## Sn4GaIn4 in #10
r2SCAN results
real permittivity ε′ at 633 nm: -39
imaginary permittivity ε″ at 633 nm: 27

## Sn6V6Lu in #191
r2SCAN results
real permittivity ε′ at 633 nm: 2.8
imaginary permittivity ε″ at 633 nm: 17

## Mo4Zr in #87
r2SCAN results
real permittivity ε′ at 633 nm: -3.5
imaginary permittivity ε″ at 633 nm: 28

## La4ON2 in #166
r2SCAN+rVV10 results
real permittivity ε′ at 633 nm: -1.9
imaginary permittivity ε″ at 633 nm: 4.3

## Pt3Ca2GeSi4 in #115
r2SCAN results
real permittivity ε′ at 633 nm: -5.0
imaginary permittivity ε″ at 633 nm: 16

## Pd12Zr3Hf in #123
r2SCAN results
real permittivity ε′ at 633 nm: 33
imaginary permittivity ε″ at 633 nm: 34

## Zr3Hf2CaN6 in #12
r2SCAN results
real permittivity ε′ at 633 nm: -8.5
imaginary permittivity ε″ at 633 nm: 2.4

## AgCu4Pd4 in #2
r2SCAN results
real permittivity ε′ at 633 nm: -8.5
imaginary permittivity ε″ at 633 nm: 18

## Zn3PtMg4 in #123
r2SCAN results
real permittivity ε′ at 633 nm: -28
imaginary permittivity ε″ at 633 nm: 15

## ZnNiNb in #189
r2SCAN results
real permittivity ε′ at 633 nm: 2.7
imaginary permittivity ε″ at 633 nm: 28

## LaPd2In2 in I4/mmm
r2SCAN results
real permittivity ε′ at 633 nm: -7.1
imaginary permittivity ε″ at 633 nm: 10

## Ir5B4 in #194
r2SCAN results
real permittivity ε′ at 633 nm: 1.1
imaginary permittivity ε″ at 633 nm: 16

## Ba2Au6GaSi in Fm-3m
r2SCAN results
real permittivity ε′ at 633 nm: -3.2
imaginary permittivity ε″ at 633 nm: 5.8

## Au3Pt2La3 in #63
r2SCAN results
real permittivity ε′ at 633 nm: 0.81
imaginary permittivity ε″ at 633 nm: 12

## C10H10AuN2O2S8 in #14
r2SCAN+rVV10 results
real permittivity ε′ at 633 nm: 6.5
imaginary permittivity ε″ at 633 nm: 3.7

## Rh4LaGe6 in #121
r2SCAN results
real permittivity ε′ at 633 nm: 15
imaginary permittivity ε″ at 633 nm: 21